Calculated properties

[DFT-r2SCAN] Ba3InCl3F6 [P63/m]: magnitude of the In quadrupole coupling constant = 164 MHz, highest zero-field quadrupole resonance frequency of the In nuclei = 27.3 MHz, electric field gradient Vzz at Cl = -1.34 ×10²¹ V/m², asymmetry parameter η of the Cl EFG tensor = 0.33, magnitude of the Cl quadrupole coupling constant = 2.64 MHz, highest zero-field quadrupole resonance frequency of the Cl nuclei = 1.34 MHz
[DFT-r2SCAN] tetragonal ScNiBN [P4/nmm]: magnitude of the Ni quadrupole coupling constant = 7.95 MHz, highest zero-field quadrupole resonance frequency of the Ni nuclei = 3.97 MHz, electric field gradient Vzz at B = -1.51 ×10²¹ V/m², asymmetry parameter η of the B EFG tensor = 0.00, magnitude of the B quadrupole coupling constant = 1.48 MHz, highest zero-field quadrupole resonance frequency of the B nuclei = 0.742 MHz
[r²SCAN+rVV10] tetragonal Zn4MnSe5 [I-4]: magnitude of the Mn quadrupole coupling constant = 1.18 MHz, highest zero-field quadrupole resonance frequency of the Mn nuclei = 0.355 MHz
[DFT-r2SCAN] tetragonal La2Ni4InP3 [P-4m2]: magnitude of the In quadrupole coupling constant = 350 MHz, highest zero-field quadrupole resonance frequency of the In nuclei = 58.3 MHz
[DFT-r2SCAN] Ti4CuAlC2 [P-6m2]: magnitude of the Al quadrupole coupling constant = 15.4 MHz, highest zero-field quadrupole resonance frequency of the Al nuclei = 4.62 MHz, electric field gradient Vzz at C = 0.25 ×10²¹ V/m², asymmetry parameter η of the C EFG tensor = 0.00
[DFT-r2SCAN] cubic Mo3Ni2N [P4132]: magnitude of the Ni quadrupole coupling constant = 1.46 MHz, highest zero-field quadrupole resonance frequency of the Ni nuclei = 0.729 MHz, electric field gradient Vzz at N = 0.19 ×10²¹ V/m², asymmetry parameter η of the N EFG tensor = 0.00, magnitude of the N quadrupole coupling constant = 0.093 MHz, highest zero-field quadrupole resonance frequency of the N nuclei = 0.070 MHz
[DFT-r2SCAN] cubic Ba2SrRhO6 [Fm-3m]: magnitude of the O quadrupole coupling constant = 3.75 MHz, highest zero-field quadrupole resonance frequency of the O nuclei = 1.12 MHz
[r²SCAN+U+rVV10] MnHfBr6 [P-31c]: magnitude of the Hf quadrupole coupling constant = 56.1 MHz, highest zero-field quadrupole resonance frequency of the Hf nuclei = 12.0 MHz, electric field gradient Vzz at Br = -14.2 ×10²¹ V/m², asymmetry parameter η of the Br EFG tensor = 0.52, magnitude of the Br quadrupole coupling constant = 106 MHz, highest zero-field quadrupole resonance frequency of the Br nuclei = 55.3 MHz
[r²SCAN+U] monoclinic Cs2Ba2NpO6 [C2/m]: magnitude of the Ba quadrupole coupling constant = 102 MHz, highest zero-field quadrupole resonance frequency of the Ba nuclei = 52.5 MHz
[DFT-r2SCAN] hexagonal YCo3ZnB [P6/mmm]: magnitude of the Zn quadrupole coupling constant = 14.6 MHz, highest zero-field quadrupole resonance frequency of the Zn nuclei = 4.39 MHz, electric field gradient Vzz at B = -0.41 ×10²¹ V/m², asymmetry parameter η of the B EFG tensor = 0.00, magnitude of the B quadrupole coupling constant = 0.400 MHz, highest zero-field quadrupole resonance frequency of the B nuclei = 0.200 MHz
[r²SCAN+rVV10] Ca2MgCl6 [C2/m]: magnitude of the Mg quadrupole coupling constant = 3.46 MHz, highest zero-field quadrupole resonance frequency of the Mg nuclei = 0.934 MHz
[DFT-r2SCAN] ZrPd2Pt5 [I4/mmm]: magnitude of the Pd quadrupole coupling constant = 19.0 MHz, highest zero-field quadrupole resonance frequency of the Pd nuclei = 5.69 MHz
[DFT-r2SCAN] Ba2MgGa4Sn3 [P-4m2]: magnitude of the Mg quadrupole coupling constant = 3.67 MHz, highest zero-field quadrupole resonance frequency of the Mg nuclei = 1.10 MHz
[r²SCAN+U] monoclinic NaLiMnO3 [C2/m]: magnitude of the Mn quadrupole coupling constant = 14.3 MHz, highest zero-field quadrupole resonance frequency of the Mn nuclei = 4.27 MHz
[DFT-r2SCAN] tetragonal MgPd2Zn [P4/mmm]: magnitude of the Pd quadrupole coupling constant = 81.5 MHz, highest zero-field quadrupole resonance frequency of the Pd nuclei = 22.3 MHz, electric field gradient Vzz at Zn = -1.34 ×10²¹ V/m², asymmetry parameter η of the Zn EFG tensor = 0.00, magnitude of the Zn quadrupole coupling constant = 3.96 MHz, highest zero-field quadrupole resonance frequency of the Zn nuclei = 1.19 MHz
[r²SCAN+rVV10] hexagonal La3CuGeSe7 [P63]: magnitude of the Cu quadrupole coupling constant = 36.6 MHz, highest zero-field quadrupole resonance frequency of the Cu nuclei = 18.3 MHz, electric field gradient Vzz at Ge = -1.63 ×10²¹ V/m², asymmetry parameter η of the Ge EFG tensor = 0.00, magnitude of the Ge quadrupole coupling constant = 7.74 MHz, highest zero-field quadrupole resonance frequency of the Ge nuclei = 1.29 MHz
[r²SCAN+rVV10] triclinic CsTiPS5 [P-1]: magnitude of the Ti quadrupole coupling constant = 13.7 MHz, highest zero-field quadrupole resonance frequency of the Ti nuclei = 2.80 MHz, electric field gradient Vzz at P = -2.58 ×10²¹ V/m², asymmetry parameter η of the P EFG tensor = 0.56
[r²SCAN+rVV10] Sr4AlBi4 [P42/nmc]: magnitude of the Al quadrupole coupling constant = 0.881 MHz, highest zero-field quadrupole resonance frequency of the Al nuclei = 0.264 MHz, electric field gradient Vzz at Bi = 35.2 ×10²¹ V/m², asymmetry parameter η of the Bi EFG tensor = 0.23, magnitude of the Bi quadrupole coupling constant = 360 MHz, highest zero-field quadrupole resonance frequency of the Bi nuclei = 59.7 MHz
[r²SCAN+rVV10] Rb2CaPbBi2 [Ibam]: magnitude of the Ca quadrupole coupling constant = 1.04 MHz, highest zero-field quadrupole resonance frequency of the Ca nuclei = 0.219 MHz, electric field gradient Vzz at Pb = -8.92 ×10²¹ V/m², asymmetry parameter η of the Pb EFG tensor = 0.34, electric field gradient Vzz at Bi = 44.5 ×10²¹ V/m², asymmetry parameter η of the Bi EFG tensor = 0.89
[r²SCAN+U+rVV10] monoclinic Fe(OH)Br [C2/m]: magnitude of the Br quadrupole coupling constant = 26.4 MHz, highest zero-field quadrupole resonance frequency of the Br nuclei = 13.7 MHz
[DFT-r2SCAN] rhombohedral Ca2LaAg2Sn2 [R-3m]: magnitude of the La quadrupole coupling constant = 6.89 MHz, highest zero-field quadrupole resonance frequency of the La nuclei = 1.48 MHz, electric field gradient Vzz at Ag = 10.0 ×10²¹ V/m², asymmetry parameter η of the Ag EFG tensor = 0.00, electric field gradient Vzz at Sn = -1.31 ×10²¹ V/m², asymmetry parameter η of the Sn EFG tensor = 0.00
[DFT-r2SCAN] trigonal Ba3ScTi2O9 [P-3m1]: magnitude of the Ti quadrupole coupling constant = 2.03 MHz, highest zero-field quadrupole resonance frequency of the Ti nuclei = 0.436 MHz
[DFT-r2SCAN] tetragonal VPd6Ga [P4/mmm]: magnitude of the Ga quadrupole coupling constant = 2.18 MHz, highest zero-field quadrupole resonance frequency of the Ga nuclei = 1.09 MHz
[r²SCAN+rVV10] orthorhombic BaAs2Te4 [Fdd2]: magnitude of the As quadrupole coupling constant = 106 MHz, highest zero-field quadrupole resonance frequency of the As nuclei = 53.4 MHz
[r²SCAN+U+rVV10] MnH2F6 [C2/c]: magnitude of the H quadrupole coupling constant = 0.252 MHz, highest zero-field quadrupole resonance frequency of the H nuclei = 0.190 MHz
[DFT-r2SCAN] orthorhombic HfTa2Sb [Cmcm]: magnitude of the Sb quadrupole coupling constant = 38.1 MHz, highest zero-field quadrupole resonance frequency of the Sb nuclei = 11.3 MHz
[DFT-r2SCAN] LiBeN2H5F4 [Pna21]: magnitude of the Be quadrupole coupling constant = 0.168 MHz, highest zero-field quadrupole resonance frequency of the Be nuclei = 0.095 MHz
[DFT-r2SCAN] pyrite-type PdSb2: magnitude of the Sb quadrupole coupling constant = 64.8 MHz, highest zero-field quadrupole resonance frequency of the Sb nuclei = 19.4 MHz
[r²SCAN+U] monoclinic MnV2(PO4)3 [C2/c]: magnitude of the V quadrupole coupling constant = 9.85 MHz, highest zero-field quadrupole resonance frequency of the V nuclei = 2.10 MHz
[r²SCAN+rVV10] Rb2AgCuCl4 [Fddd]: magnitude of the Cl quadrupole coupling constant = 13.8 MHz, highest zero-field quadrupole resonance frequency of the Cl nuclei = 7.75 MHz
[DFT-r2SCAN] orthorhombic CaIr2B2 [Fddd]: magnitude of the B quadrupole coupling constant = 1.33 MHz, highest zero-field quadrupole resonance frequency of the B nuclei = 0.760 MHz
[DFT-r2SCAN] tetragonal Ca5Pd2Ge [I4/mcm]: magnitude of the Ge quadrupole coupling constant = 9.15 MHz, highest zero-field quadrupole resonance frequency of the Ge nuclei = 1.52 MHz